{"formula": "P4/nmm ThOTe (001) contacted by Pmmn Cu3Sn (001)", "xc": "r2SCAN+rVV10 with HSE06 band edges", "remark": "this method failed a lab check: a barrier's change between two metals on one substrate", "Schottky barrier to the conduction band [eV]": -0.05, "Schottky barrier to the valence band [eV]": 0.59}
{"formula": "LaIr5/Si (100) metal-semiconductor junction", "xc": "r2SCAN with HSE06 band edges", "remark": "this method failed its lab check", "Schottky barrier to the conduction band [eV]": 0.50, "Schottky barrier to the valence band [eV]": 0.62}
{"formula": "P-3m1 La2O3 (0001) contacted by P63/mmc V2AlC (0001)", "xc": "r2SCAN+rVV10 with HSE06 band edges", "remark": "this method failed a lab check: a barrier's change between two metals on one substrate", "Schottky barrier to the conduction band [eV]": 0.81, "Schottky barrier to the valence band [eV]": 4.46}
{"formula": "C2/m CuAl(001) on Amm2 KNbO3(010)", "xc": "r2SCAN+rVV10 with HSE06 band edges", "remark": "this method failed a lab check: a barrier's change between two metals on one substrate", "Schottky barrier to the conduction band [eV]": -0.11, "Schottky barrier to the valence band [eV]": 3.40}
{"formula": "R-3m RbTmO2 (0001) contacted by Fm-3m Cu (111)", "xc": "r2SCAN+rVV10 with HSE06 band edges", "remark": "this method failed a lab check: a barrier's change between two metals on one substrate; 4f levels left out", "Schottky barrier to the conduction band [eV]": 4.34, "Schottky barrier to the valence band [eV]": 0.774}
{"formula": "Pna21 LiB3O5 (100) contacted by Fm-3m Au (111)", "xc": "r2SCAN+rVV10 with HSE06 band edges", "remark": "this method failed a lab check: a barrier's change between two metals on one substrate", "Schottky barrier to the conduction band [eV]": 4.18, "Schottky barrier to the valence band [eV]": 4.24}
{"formula": "F-43m ZnS (110) contacted by Im-3m K (110)", "xc": "r2SCAN+rVV10 with HSE06 band edges", "remark": "this method failed a lab check: a barrier's change between two metals on one substrate", "Schottky barrier to the conduction band [eV]": 0.953, "Schottky barrier to the valence band [eV]": 2.45}
{"formula": "Ia-3 Ho2O3 (110) contacted by Fm-3m LaS (100)", "xc": "r2SCAN+rVV10 with HSE06 band edges", "remark": "this method failed a lab check: a barrier's change between two metals on one substrate; 4f levels left out", "Schottky barrier to the conduction band [eV]": 0.776, "Schottky barrier to the valence band [eV]": 4.76}
{"formula": "Sc3FeC4/4H-SiC (0001) metal-semiconductor junction", "xc": "r2SCAN with HSE06 band edges", "remark": "this method failed its lab check", "Schottky barrier to the conduction band [eV]": 1.44, "Schottky barrier to the valence band [eV]": 1.70}
{"formula": "Pm-3m TbMg(100) on P42/nmc ZrO2(100)", "xc": "r2SCAN+rVV10 with HSE06 band edges", "remark": "this method failed a lab check: a barrier's change between two metals on one substrate; 4f levels left out", "Schottky barrier to the conduction band [eV]": 0.883, "Schottky barrier to the valence band [eV]": 4.81}
{"formula": "Ni3Si/4H-SiC (0001) metal-semiconductor junction", "xc": "r2SCAN with HSE06 band edges", "remark": "this method failed its lab check", "Schottky barrier to the conduction band [eV]": 1.79, "Schottky barrier to the valence band [eV]": 1.35}
{"formula": "Mo2C/AlP (001) metal-semiconductor junction", "xc": "r2SCAN with HSE06 band edges", "remark": "this method failed a lab check: a barrier's change between two contacts on one III–V crystal; this method failed a lab check: a barrier's change between two nitrides or other such compounds on Si or Ge", "Schottky barrier to the conduction band [eV]": 0.78, "Schottky barrier to the valence band [eV]": 1.47}